cubic AlRu4Ge3 (space group Im-3m) by DFT-LDA -> cell volume (16 atoms) 209.0 Å³, volume per atom 13.06 Å³
trigonal PbSi5C6 (space group P31m) by PBE+D3(BJ) -> cell volume 136.5 Å³, number of atoms in the cell 12
C14 Be2V (space group P63/mmc) by DFT (PBEsol) -> cell volume 113.8 Å³, number of atoms in the cell 12, volume per atom 9.486 Å³
orthorhombic CuIrLa (space group Imma) by DFT-LDA -> cell volume 209.1 Å³, number of atoms in the cell 12
hexagonal Fe2TaAs3 (space group P63/mmc) by r2SCAN+rVV10 -> cell volume 189.8 Å³, number of formula units Z 2, volume per atom 15.82 Å³
trigonal Hg3Cd3SSe5 (space group P3m1) by hybrid DFT (HSE06) -> cell volume (Z = 1) 344.1 Å³
monoclinic In3ZnNa2 (space group Cm) by DFT (r2SCAN) -> cell volume 303.8 Å³, number of formula units Z 2
ilmenite-type zinc metasilicate (space group R-3) by DFT (PBEsol) -> cell volume (hexagonal axes) 271.0 Å³, number of atoms in the cell 30